{"compound": "AgIn0.375Ga0.625Se2", "space_group": "I-42d", "system": "random substitutional alloy", "method": "r2SCAN+rVV10", "mean nearest neighbour distances (In–Se) [Å]": 2.59, "mean nearest neighbour distances (Ga–Se) [Å]": 2.42}